First-principles data

r2SCAN meta-GGA run on Zr5TaN6 in C2/m finished: elastic stiffness C44 = 190 GPa, elastic stiffness C55 = 190 GPa, elastic stiffness C66 = 150 GPa, elastic stiffness C15 = -56.4 GPa, elastic stiffness C25 = 52.3 GPa, elastic stiffness C35 = 2.5 GPa
r²SCAN+rVV10 run on mackinawite (FeS) in P4/nmm finished: elastic stiffness C11 = 87.3 GPa, elastic stiffness C12 = 42.4 GPa, elastic stiffness C13 = 16.0 GPa, elastic stiffness C33 = 29.2 GPa, elastic stiffness C44 = 14.0 GPa, elastic stiffness C66 = 58.6 GPa